First-principles data

Compound; Symmetry; Functional; Cell volume [Å³]; Number of atoms in the cell
SnPtSc; F-43m, cubic; PET-MAD-S 1.6 (machine-learned potential); 260.3; 12